First-principles data

Compound & Space group & Theory & Result \\
\hline
tetragonal Ho₂Pd₂In & No. 127 & r2SCAN & unscreened free-carrier plasma energy ħω_p 3.82 eV; minimum Drude plasma frequency over polarization directions 3.43 eV; lowest volume plasmon energy Ep 12.89 eV; LSPR quality factor −ε′/ε″ (λ = 633 nm) 0.17; αs (opaque sample) 40 %; daylight transmittance of a 10 nm film 32 % \\
Rh4ZnB3 & Pmmm & r2SCAN & unscreened free-carrier plasma energy ħω_p 4.81 eV; minimum Drude plasma frequency over polarization directions 3.61 eV; lowest volume plasmon energy Ep 13.38 eV; αs (opaque sample) 45 %; daylight transmittance of a 10 nm film 31 %; width of the hyperbolic region 0.00 eV \\
Ti2CrSi6 & C222 & r2SCAN & unscreened free-carrier plasma energy ħω_p 3.34 eV; minimum Drude plasma frequency over polarization directions 3.16 eV; lowest volume plasmon energy Ep 20.09 eV; αs (opaque sample) 50 %; daylight transmittance of a 10 nm film 20 %; width of the hyperbolic region 0.00 eV \\
tetragonal Pd₃Ag₄Bi & No. 139 & r2SCAN & unscreened free-carrier plasma energy ħω_p 5.30 eV; minimum Drude plasma frequency over polarization directions 4.68 eV; LSPR quality factor −ε′/ε″ (λ = 633 nm) 0.60; αs (opaque sample) 32 %; daylight transmittance of a 10 nm film 27 %; width of the hyperbolic region 0.00 eV \\
orthorhombic TmNiGa₂ & No. 63 & r2SCAN & unscreened free-carrier plasma energy ħω_p 4.14 eV; minimum Drude plasma frequency over polarization directions 3.40 eV; lowest volume plasmon energy Ep 14.74 eV; LSPR quality factor −ε′/ε″ (λ = 633 nm) 0.12; αs (opaque sample) 44 %; daylight transmittance of a 10 nm film 25 % \\
tetragonal Sr₂AuSn & No. 123 & r2SCAN & unscreened free-carrier plasma energy ħω_p 3.93 eV; minimum Drude plasma frequency over polarization directions 2.97 eV; lowest volume plasmon energy Ep 2.26 eV; width of the transparency window above the plasmon 0.00 eV; LSPR quality factor −ε′/ε″ (λ = 633 nm) 0.71; αs (opaque sample) 41 % \\
orthorhombic Ir₃Zn₂Ga & No. 65 & r2SCAN & unscreened free-carrier plasma energy ħω_p 7.13 eV; minimum Drude plasma frequency over polarization directions 7.06 eV; lowest volume plasmon energy Ep 20.05 eV; αs (opaque sample) 37 %; daylight transmittance of a 10 nm film 37 %; width of the hyperbolic region 0.00 eV \\
hexagonal ScV₆Sn₆ & No. 191 & r2SCAN & unscreened free-carrier plasma energy ħω_p 2.13 eV; lowest volume plasmon energy Ep 16.46 eV; αs (opaque sample) 47 %; daylight transmittance of a 10 nm film 30 %; width of the hyperbolic region 0.00 eV; absorptive part ε2 of the interband dielectric function averaged from 800 to 2500 nm 39 \\
tetragonal CePu₄Co₃ & No. 127 & r2SCAN & unscreened free-carrier plasma energy ħω_p 1.47 eV; minimum Drude plasma frequency over polarization directions 1.42 eV; lowest volume plasmon energy Ep 12.41 eV; LSPR quality factor −ε′/ε″ (λ = 633 nm) 0.06; αs (opaque sample) 37 %; daylight transmittance of a 10 nm film 15 % \\
orthorhombic PtZn₂Al₆ & No. 71 & r2SCAN & unscreened free-carrier plasma energy ħω_p 6.11 eV; minimum Drude plasma frequency over polarization directions 5.49 eV; lowest volume plasmon energy Ep 15.86 eV; αs (opaque sample) 38 %; daylight transmittance of a 10 nm film 23 %; width of the hyperbolic region 0.00 eV \\
ErRu2Si2 & I4/mmm & r2SCAN & unscreened free-carrier plasma energy ħω_p 4.72 eV; minimum Drude plasma frequency over polarization directions 4.28 eV; lowest volume plasmon energy Ep 18.41 eV; αs (opaque sample) 48 %; daylight transmittance of a 10 nm film 30 %; width of the hyperbolic region 0.00 eV \\
Ta2NbB6 & P6/mmm & r2SCAN & unscreened free-carrier plasma energy ħω_p 8.64 eV; minimum Drude plasma frequency over polarization directions 8.56 eV; lowest volume plasmon energy Ep 23.71 eV; LSPR quality factor −ε′/ε″ (λ = 633 nm) 0.82; αs (opaque sample) 23 %; daylight transmittance of a 10 nm film 22 % \\